Within r2SCAN+rVV10, monoclinic CoC4H2O4·3H2O (Cc) is found to have a volume of the conventional unit cell of 692.8 Å³ and a number of atoms in the cell of 80. tetragonal LiZnPSe4 (I-4) was studied in MACE-MPA-0 (machine-learned potential), where its cell volume equals 364.9 Å³ and its number of atoms in the cell equals 14.